Q: What does EAM (force field) give for Ti2PtCuAl2 (P-6m2) (uniaxial strain ε = -0.8% along [1-100])?
A: The atomic volume is 15.9 Å^3/atom.